Simulation summary

* Sn<sub>2</sub>Ti<sub>6</sub>N (space group No. 164): r2SCAN elastic constant C<sub>11</sub> 204 GPa, elastic constant C<sub>12</sub> 115 GPa, elastic constant C<sub>13</sub> 76.2 GPa, elastic constant C<sub>33</sub> 239 GPa, elastic constant C<sub>44</sub> 49.9 GPa, elastic constant C<sub>14</sub> -29.7 GPa
* Ga<sub>2</sub>Sc (space group No. 191): r2SCAN mean imaginary part of the interband dielectric function from 800 to 2500 nm 26
* AlCaGe (space group No. 194): r2SCAN real part ε<sub>1</sub> of the complex permittivity for 633 nm light 11, ε″(633 nm) 18
* CuFe<sub>2</sub>As<sub>2</sub>O<sub>10</sub>H<sub>2</sub> (space group No. 2): r2SCAN+U specific heat at constant volume at 298 K 0.589 J/(g K)
* Al<sub>5</sub>Nb (space group No. 8): SevenNet-l3i5 (machine-learned potential) volume per atom 16.4 Å³ per atom
* ThSF<sub>2</sub> (space group No. 59): HSE06 calculated band gap E<sub>g</sub> 4.01 eV
* Y3Mg3PdCuZn (space group P-6): r2SCAN root mean square electron velocity on the Fermi surface 0.39 ×10⁶ m/s, logarithmic average phonon frequency ω<sub>log</sub> 12 meV, Allen–Dynes root-mean-square phonon frequency ω<sub>2</sub> 15 meV, product λ⟨ω²⟩ of electron-phonon coupling strength and mean-square phonon energy 100 meV², phonon energy at 50% of the integrated e-ph coupling strength λ 13 meV, phonon cutoff energy 34 meV
* IrCdRbCl<sub>6</sub> (space group No. 149): r2SCAN+rVV10 elastic constant C<sub>11</sub> 42.6 GPa, elastic constant C<sub>12</sub> 22.9 GPa, elastic constant C<sub>13</sub> 15.2 GPa, elastic constant C<sub>33</sub> 21.1 GPa, elastic constant C<sub>44</sub> 9.3 GPa, elastic constant C<sub>15</sub> -4.4 GPa